r2SCAN meta-GGA predicts that monoclinic Cu2SiS3 [Cc] has a high-frequency dielectric constant of 8.04, an ionic permittivity of 1.99, a RI of 2.83, a Δn of 0.143, a normal-incidence reflectivity from ε∞ of 0.229 and an electronic polarizability αe of 17.5 Å³ per formula unit.